Simulation summary

r2SCAN meta-GGA run on TiTa2Mo (Immm, No. 71) finished: root-mean-square band velocity at EF = 4.57 10⁵ m/s, ħω_p,a = 6.88 eV, plasma frequency along the b axis = 5.35 eV, c-axis plasma frequency = 4.51 eV
r2SCAN+U run on Na2NiCl2F2 (C2/m) finished: E_hull = 29 meV per atom, density ρ = 3.01 g/cm³
r2SCAN+rVV10 run on Cs4NdAc3S8 (R-3m, No. 166) finished: electron effective mass in the ab plane = 0.58 m₀, c-axis electron effective mass = 0.65 m₀
r2SCAN with HSE06 band edges run on hafnon (HfSiO4), H interstitial, under the most favorable growth conditions for the defect finished: formation energy in the +1 charge state with the Fermi level at the valence band maximum = -1.83 eV, formation energy in the -1 charge state with the Fermi level at the valence band maximum = 7.38 eV